Computed values

According to r²SCAN+rVV10 shifted to the HSE06 gap, C13H15N3S [No. 9] has a refractive index at 589 nm (at 46° from a) of 1.82, a refractive index at 589 nm (along b) of 1.91 and a refractive index at 589 nm (at 23° from c) of 1.97. According to r²SCAN shifted to the HSE06 gap, Pb4InSb3O13 [No. 160] has a refractive index at 589 nm (across c) of 2.27 and a refractive index at 589 nm (along c) of 2.29. According to r²SCAN shifted to the HSE06 gap, Na5TlO4 [Pbca] has a refractive index at 589 nm (along a) of 1.97, a refractive index at 589 nm (along b) of 1.94 and a refractive index at 589 nm (along c) of 1.95. At the r²SCAN+rVV10 shifted to the HSE06 gap level, InCl4 [C2/m] shows a refractive index at 589 nm (nearly perpendicular to the ab plane) of 1.67, a refractive index at 589 nm (along b) of 1.68 and a refractive index at 589 nm (at 8° from a) of 1.77. According to r²SCAN+rVV10 shifted to the HSE06 gap, K2Bi2SnS6 [No. 12] has a refractive index at 589 nm (perpendicular to the ab plane) of 2.58, a refractive index at 589 nm (along b) of 2.97 and a refractive index at 589 nm (along a) of 3.00. According to r²SCAN+rVV10 shifted to the HSE06 gap, Tm2GeI2 [No. 166] has a refractive index at 589 nm (across c) of 2.71 and a refractive index at 589 nm (along c) of 3.17. At the r²SCAN+rVV10 shifted to the HSE06 gap level, C24H24CoN6O4 [No. 2] shows a refractive index at 589 nm (at 43° from c) of 1.61, a refractive index at 589 nm (at 16° from b) of 1.81 and a refractive index at 589 nm (at 35° from a) of 1.85. According to r²SCAN+rVV10 shifted to the HSE06 gap, C7H9AgF4O4S2 [P-1] has a refractive index at 589 nm (at 34° from b) of 1.65, a refractive index at 589 nm (at 48° from c) of 1.70 and a refractive index at 589 nm (at 38° from a) of 1.77. At the r²SCAN+rVV10 shifted to the HSE06 gap level, Cs3Nb2Br9 [No. 194] shows a refractive index at 589 nm (across c) of 1.99 and a refractive index at 589 nm (along c) of 1.90. According to r²SCAN shifted to the HSE06 gap, Na2BiAtO6 [No. 14] has a refractive index at 589 nm (nearly perpendicular to the bc plane) of 3.43, a refractive index at 589 nm (at 10° from c) of 3.74 and a refractive index at 589 nm (along b) of 3.87. At the r²SCAN shifted to the HSE06 gap level, Gd2IrO6 [No. 19] shows a refractive index at 589 nm (along a) of 2.98, a refractive index at 589 nm (along b) of 2.83 and a refractive index at 589 nm (along c) of 2.77. At the r²SCAN+rVV10 shifted to the HSE06 gap level, C4H3ClO4 [P21/c] shows a refractive index at 589 nm (at 36° from c) of 1.67, a refractive index at 589 nm (along b) of 1.69 and a refractive index at 589 nm (at 33° from a) of 1.75. At the r²SCAN+rVV10 shifted to the HSE06 gap level, MnPS3 [No. 162] shows a refractive index at 589 nm (across c) of 2.69 and a refractive index at 589 nm (along c) of 2.31. According to r²SCAN+rVV10 shifted to the HSE06 gap, Li3CeCl7 [Cm] has a refractive index at 589 nm (at 15° from c) of 1.99, a refractive index at 589 nm (at 56° from a) of 2.03 and a refractive index at 589 nm (along b) of 2.05. According to r²SCAN shifted to the HSE06 gap, Ta2Si2O8(SO4) [Cc] has a refractive index at 589 nm (nearly perpendicular to the bc plane) of 1.71, a refractive index at 589 nm (along b) of 1.74 and a refractive index at 589 nm (at 8° from c) of 1.75. At the r²SCAN+rVV10 shifted to the HSE06 gap level, FrCuS [No. 63] shows a refractive index at 589 nm (along a) of 1.93, a refractive index at 589 nm (along b) of 2.11 and a refractive index at 589 nm (along c) of 2.47. At the r²SCAN+rVV10 shifted to the HSE06 gap level, LiBaP [No. 187] shows a refractive index at 589 nm (across c) of 3.28 and a refractive index at 589 nm (along c) of 3.41. According to r²SCAN shifted to the HSE06 gap, Li2CdRuF8 [No. 65] has a refractive index at 589 nm (along a) of 1.55, a refractive index at 589 nm (along b) of 1.65 and a refractive index at 589 nm (along c) of 1.60. At the r²SCAN+rVV10 shifted to the HSE06 gap level, K2Zr7Cl18 [No. 2] shows a refractive index at 589 nm (at 33° from c) of 2.07, a refractive index at 589 nm (at 13° from a) of 2.15 and a refractive index at 589 nm (at 26° from b) of 2.24. At the r²SCAN+rVV10 shifted to the HSE06 gap level, Y2Te3 [R-3] shows a refractive index at 589 nm (across c) of 3.45 and a refractive index at 589 nm (along c) of 3.60. According to r²SCAN shifted to the HSE06 gap, YNbON2 [No. 26] has a refractive index at 589 nm (along a) of 2.87, a refractive index at 589 nm (along b) of 2.71 and a refractive index at 589 nm (along c) of 2.69. At the r²SCAN shifted to the HSE06 gap level, K3VO(CO3)(O2)2 [Cm] shows a refractive index at 589 nm (nearly perpendicular to the bc plane) of 1.69, a refractive index at 589 nm (along b) of 1.70 and a refractive index at 589 nm (at 5° from c) of 1.73. According to r²SCAN+rVV10 shifted to the HSE06 gap, Rb2MnGeS4 [No. 70] has a refractive index at 589 nm (along a) of 2.13, a refractive index at 589 nm (along b) of 2.02 and a refractive index at 589 nm (along c) of 1.99. According to r²SCAN+rVV10 shifted to the HSE06 gap, C14H8Cd3N10S6 [P-1] has a refractive index at 589 nm (at 42° from a) of 1.69, a refractive index at 589 nm (at 36° from c) of 1.81 and a refractive index at 589 nm (at 55° from b) of 2.19. At the r²SCAN+U+rVV10 shifted to the HSE06 gap level, FeScO2Cl2 [Pmm2] shows a refractive index at 589 nm (along a) of 2.14, a refractive index at 589 nm (along b) of 2.03 and a refractive index at 589 nm (along c) of 2.01. At the r²SCAN shifted to the HSE06 gap level, RbNaInF5 [No. 15] shows a refractive index at 589 nm (at 6° from c) of 1.39, a refractive index at 589 nm (nearly perpendicular to the bc plane) of 1.40 and a refractive index at 589 nm (along b) of 1.40. At the r²SCAN shifted to the HSE06 gap level, Be3WN4 [Pmn21] shows a refractive index at 589 nm (along a) of 2.50, a refractive index at 589 nm (along b) of 2.51 and a refractive index at 589 nm (along c) of 2.58. At the r²SCAN+rVV10 shifted to the HSE06 gap level, GaSBr [No. 29] shows a refractive index at 589 nm (along a) of 2.17, a refractive index at 589 nm (along b) of 2.19 and a refractive index at 589 nm (along c) of 2.21. According to r²SCAN shifted to the HSE06 gap, marrite (AgPbAsS3) has a refractive index at 589 nm (at 22° from c) of 3.17, a refractive index at 589 nm (along b) of 3.30 and a refractive index at 589 nm (at 22° from a) of 3.42. According to r²SCAN shifted to the HSE06 gap, BaMnS3 [No. 62] has a refractive index at 589 nm (along a) of 3.90, a refractive index at 589 nm (along b) of 3.28 and a refractive index at 589 nm (along c) of 3.15. According to r²SCAN shifted to the HSE06 gap with spin–orbit coupling, LiBiOS [No. 29] has a refractive index at 589 nm (along a) of 5.01, a refractive index at 589 nm (along b) of 2.52 and a refractive index at 589 nm (along c) of 4.96. At the r²SCAN shifted to the HSE06 gap level, Mg3Sc2UN6 [No. 12] shows a refractive index at 589 nm (perpendicular to the ab plane) of 2.58, a refractive index at 589 nm (along b) of 2.77 and a refractive index at 589 nm (along a) of 2.79.